compound & space group & system & method & result \\
\hline
Cs4CaF5 & I4/m & (001) surface plane, 4.5 Å film & DFT (r2SCAN) & average nearest-neighbour interatomic distance 2.474 angstrom; separation of the film's two opposite outermost atomic planes 3.500 angstrom; minimum interatomic distance 2.149 angstrom \\
BaInP & P63/mmc & on the lattice of BaAgP & DFT (PBEsol) & average nearest-neighbour interatomic distance 2.831 angstrom; average of the 3 shortest interatomic distances from the In site 2.557 angstrom \\
Ru4CoAl5 & P4/mmm & (110) surface, 4.2 Å film & DFT (r2SCAN) & average nearest-neighbour interatomic distance 2.502 angstrom; separation of the film's two opposite outermost atomic planes 2.277 angstrom; minimum interatomic distance 2.424 angstrom \\
double perovskite Y2CoMnO6 & - & (010) surface plane, 11.1 Å film & DFT (r2SCAN) & average nearest-neighbour interatomic distance 1.963 angstrom; separation of the film's two opposite outermost atomic planes 10.18 angstrom; minimum interatomic distance 1.812 angstrom \\
Rb2MgZnF6 & Fm-3m & on the lattice of Rb2MgCdF6 & DFT (PBEsol) & average nearest-neighbour interatomic distance 2.281 angstrom; average of the 6 shortest interatomic distances from the Zn site 2.127 angstrom \\
AgAl8 & I4/mmm & (101) surface plane, 10.9 Å film & DFT (r2SCAN) & average nearest-neighbour interatomic distance 2.767 angstrom; separation of the film's two opposite outermost atomic planes 9.515 angstrom; minimum interatomic distance 2.748 angstrom \\
T′-La2CuO4 & I4/mmm & +2.4% shear strain between [100] and [001] & DFT (r2SCAN) & average nearest-neighbour interatomic distance 2.206 angstrom; shortest O–X distance (X in the first shell) 1.996 angstrom; maximum first-shell bond length around oxygen 2.378 angstrom \\
LiCd2GaS4 & I-42m & +3% biaxial strain in the (001) plane, other dimensions held & hybrid DFT (HSE06) & average nearest-neighbour interatomic distance 2.413 angstrom; maximum first-shell bond length around sulfur 2.581 angstrom \\
Fe4Pt2Pd2Ni & C2/m & (100) surface, 21.5 Å film & DFT (r2SCAN) & average nearest-neighbour interatomic distance 2.567 angstrom; separation of the film's two opposite outermost atomic planes 20.64 angstrom; minimum interatomic distance 2.445 angstrom \\
SnSi9 & Imm2 & on the lattice of GeSi9 & DFT (r2SCAN) & average nearest-neighbour interatomic distance 2.335 angstrom; average of the 4 shortest interatomic distances from the Sn site 2.519 angstrom \\
Ni5InCu4Bi2 & Cm & on the lattice of Ni5AgCu4Bi2 & DFT (PBEsol) & average nearest-neighbour interatomic distance 2.544 angstrom; average of the 14 shortest interatomic distances from the In site 2.747 angstrom \\
Ba2CN2F2 & P-3m1 & on the lattice of Sr2CN2F2 & DFT (r2SCAN) & average nearest-neighbour interatomic distance 1.968 angstrom; average of the 7 shortest interatomic distances from the Ba site 2.570 angstrom \\